Calculated properties

Task: estimate the r2SCAN result for a random mixed crystal of Hf3Ge0.5Si1.5 (P4/mbm, no. 127).
Answer: formation energy -0.82 eV per atom

Q: What does r2SCAN+rVV10 give for C16H15BrN2O2 (P2_1, no. 4)?
A: The formation energy is -0.07 eV per atom.

Q: What does r2SCAN give for CoNi2Rh (I-4m2)?
A: The states at the Fermi level is 0.82 per eV per atom.

Q: What does r2SCAN give for Ca2 La1 Pt9 (R-3m, no. 166)?
A: The plasma frequency is 3.48 eV, the rms Fermi velocity is 3.89 ×10⁵ m/s, the resistivity times mean free path is 16.9 ×10⁻¹⁶ Ω m², the lowest plasma frequency is 2.71 eV, the highest plasma frequency is 3.81 eV and the resistivity times mean free path along best axis is 14.2 ×10⁻¹⁶ Ω m².

Q: What does PBEsol give for the Ge4 Hf4 Ni1 (1 1 0) surface (C2/m, no. 12) (6.9 Å film)?
A: The density of states within about 0.2 eV of the Fermi level is 0.742 states/eV per atom.

Task: estimate the HSE06 result for Au1 O6 Rh1 Te1 (P-31c, no. 163).
Answer: calculated band gap 0.99 eV

Task: estimate the r2SCAN result for Au2 In2 Sr1 (I4/mmm, no. 139).
Answer: bulk modulus 68 GPa

Task: estimate the r2SCAN result for Ga2 S1 Se2 (I4_1md, no. 109) (at 2 GPa).
Answer: median energy of the optical transitions 6.109 eV

Q: What does HSE06 give for Ag2SnGeBr6 (R3) (-3% uniaxial strain along [0001])?
A: The volume is 33.1 Å³ per atom.

Task: estimate the r2SCAN result for Mg2 N3 Nb1 (C2/m, no. 12).
Answer: mean Bader basin volume (Mg) 4.7 Å³, mean Bader basin volume (Nb) 9.4 Å³ and mean Bader basin volume (N) 14.6 Å³

Task: estimate the r2SCAN result for Ca3 P2 Pd7 (Cmmm, no. 65).
Answer: bulk modulus 107 GPa

Task: estimate the r2SCAN+U result for SrV4O10 (Cm).
Answer: effective density of valence states at 300 K 4.8e+20 per cm³, distance to the next valence band of its spin 0.24 eV and distance to the valence top of the other spin 2.11 eV

Task: estimate the r2SCAN+U+rVV10 result for Fe(NH3)2C2O4 (C2/c, no. 15) (remark: without LO-TO splitting).
Answer: highest zone-center phonon 3488 cm⁻¹

Task: estimate the HSE06 + SOC result for electrons in the conduction band of α-TeO2.
Answer: Seebeck coefficient at 900 K (doping 1e+18 per cm³) -771 μV/K, Seebeck coefficient at 900 K (doping 1e+19 per cm³) -573 μV/K, Seebeck coefficient at 900 K (doping 1e+20 per cm³) -374 μV/K and Seebeck coefficient at 900 K (doping 1e+21 per cm³) -179 μV/K

Q: What does r2SCAN with HSE06 band edges give for a Cr-on-La substitution (Cr_La) in A-type La2O3?
A: The transition level above valence band (-2/-3) is 4.76 eV and the transition level below conduction band (-2/-3) is 0.53 eV.

Task: estimate the r2SCAN result for Hf1 O24 Y15 (C2, no. 5).
Answer: hydrostatic bulk modulus 151 GPa

Task: estimate the r2SCAN result for Ir3 La2 Rh1 (R-3m, no. 166).
Answer: states at Fermi level with spin-orbit coupling 0.49 per eV per atom and cohesive energy with spin-orbit coupling 6.12 eV/atom

Q: What does PBEsol+DMFT at 600 K with a fixed double counting give for Al8 Fe3 Li1 Pd4 (Pm-3m, no. 221) (double counting: fixed, bands: pbesol, kelvin: 600)?
A: The magnetic ions' share of the states at the poorer edge of the gap by DMFT, taken as 0 if there is no gap or a wide band sets it is 0.00 %.

Q: What does rMS-RPBEl give for Au2In2Bi (P-3m1) (remark: doubtful: it includes the strain energy of another functional's geometry)?
A: The formation energy is -0.15 eV per atom.

Q: What does SevenNet-l3i5 (machine-learned potential) give for C1 Nb2 V1 (P6_3/mmc, no. 194) (remark: without LO-TO splitting)?
A: The highest zone-center phonon is 604 cm⁻¹.

Q: What does r2SCAN+rVV10 give for monoclinic MoTe2 (at 600 K)?
A: The cubic forces at classical thermal displacements percent of harmonic is 22, the four phonon percent of heat carrying phonons scattering is 5 and the tunnelling percent of conductivity is 2.

Q: What does PBEsol give for Ge2 Mn2 Yb1 (I4/mmm, no. 139) (-0.8% biaxial strain in the (001) plane) (remark: not the ground state; doubtful: two programs disagree under PBEsol)?
A: The density of states within about 0.2 eV of the Fermi level is 0.626 states/eV per atom.

Q: What does r2SCAN+rVV10 give for Cl2 F4 Re1 Tl2 (C2/m, no. 12)?
A: The formation energy is -1.86 eV per atom.

Task: estimate the r2SCAN result for Bi1 Br1 O3 Se1 (P2_12_12_1, no. 19).
Answer: calculated band gap 3.68 eV

Q: What does r2SCAN give for KGd(SeO4)2 (P-3m1)?
A: The nearest neighbours (Se–O) is 1.61 Å, the nearest neighbours (Gd–O) is 2.27 Å and the nearest neighbours (K–O) is 2.92 Å.

Task: estimate the HSE06 result for Cl8 Cs1 Fe2 Rb1 (C2/m, no. 12).
Answer: calculated band gap 3.65 eV

Q: What does r2SCAN give for Au2 Cu2 Ni1 (C2/m, no. 12)?
A: The quadrupole coupling size (Cu) is 3.47 MHz and the highest NQR line (Cu) is 1.98 MHz.

Task: estimate the r2SCAN+U result for Mg2 Mn3 O8 (P6_3mc, no. 186).
Answer: bulk over shear modulus 2.13, longitudinal sound speed 7.74 km/s, transverse sound speed 4.16 km/s, mean sound speed 4.64 km/s, Debye temperature 637 K and minimum lattice thermal conductivity 1.9 W/(m K)

Task: estimate the r2SCAN result for Al3 Au2 Ba1 (Cmcm, no. 63).
Answer: interband ε2 (3 eV) 14 and interband ε2 (5 eV) 4.8

Task: estimate the SevenNet-0 (machine-learned potential) result for CdPb3S3Se (R3m) (on the lattice of CdHg3S3Se) (remark: doubtful: a control may not isolate what it is meant to, or may not be quite as described).
Answer: lowest optical phonon at the zone centre (negative if imaginary) -36.07 cm⁻¹

Task: estimate the BEEF-vdW result for Te4 V1 Zr1 (P-3m1, no. 164) (1 + 1 superlattice).
Answer: volume 29.3 Å³ per atom

Task: estimate the r2SCAN + SOC result for Ba2 In1 Sb1 Te5 (Pnma, no. 62).
Answer: valence spin splitting 0.00 meV, valence spin splitting coefficient α 0.00 eV Å, conduction spin splitting 0.00 meV and conduction spin splitting coefficient α 0.00 eV Å